Calculated properties

When InRe3N6 (#182) is calculated with r2SCANh, the unit cell volume (20 atoms) is 233.6 Å³.
When HgZn3 (#187) is calculated with r²SCAN, the unit cell volume is 69.56 Å³, the number of formula units Z is 1 and the volume per atom is 17.39 Å³.
When Ta2TiWSi4 (#25) is calculated with PBEsol, the unit cell volume is 120.5 Å³ and the number of atoms in the cell is 8.
We ran PBE+D3(BJ) on BiSbSe2Te (#160) and found that its unit cell volume (hexagonal axes, Z = 3) is 433.2 Å³.
We ran r²SCAN on PtTi2O6 (#136) and found that its unit cell volume is 191.0 Å³, its number of atoms in the cell is 18 and its volume per atom is 10.61 Å³.
We ran r2SCAN+rVV10 on Ca2TiS4 (Pbam) and found that its unit cell volume (14 atoms) is 296.7 Å³.
When LuO (#225) is calculated with r²SCAN, the unit cell volume (8 atoms) is 102.7 Å³.
We ran r²SCAN on Ga3P2As (#44) and found that its unit cell volume (12 atoms) is 252.2 Å³.
When SrAg2GaSn (#44) is calculated with HSE06, the unit cell volume is 239.0 Å³ and the number of formula units Z is 2.
We ran r²SCAN on MnVF6 (#14) and found that its unit cell volume (16 atoms) is 205.9 Å³ and its volume per atom is 12.87 Å³.
We ran vdW-DF3-opt2 on BaPdCdGa (R3m) and found that its unit cell volume (hexagonal axes, 12 atoms) is 312.1 Å³.
We ran mBEEF on SnO2 (#137) and found that its unit cell volume is 68.51 Å³ and its number of formula units Z is 2.